DFT results

ordered Si₀.₅Ge₀.₅ (#44) / DFT-PBEsol / unit cell volume (12 atoms): 257.3 Å³
AgTeO₃ (#12) / r²SCAN+D3(BJ) / cell volume: 321.4 Å³ / number of formula units Z: 4
Mg₄Ni₅Sb₄ (#160) / DFT-r2SCAN / volume of the unit cell (hexagonal axes): 665.7 Å³ / number of atoms in the cell: 39
Nb₂TiC₃ (#71) / DFT-PBEsol / unit cell volume: 127.9 Å³ / number of formula units Z: 2 / volume per atom: 10.66 Å³
Ru₃Al₅ (#10) / HSE12s+SOC / cell volume: 120.7 Å³ / number of formula units Z: 1 / volume per atom: 15.09 Å³
Ir₂Ru (#71) / SevenNet-l3i5 (machine-learned potential) / unit-cell volume: 85.85 Å³ / number of atoms in the cell: 6 / volume per atom: 14.31 Å³
KMnZrF7 (Cmcm) / DFT-PBE / unit cell volume (Z = 4): 616.4 Å³
Y₂AgGaO₅ (#157) / DFT-r2SCAN / unit cell volume: 381.5 Å³ / number of atoms in the cell: 27 / volume per atom: 14.13 Å³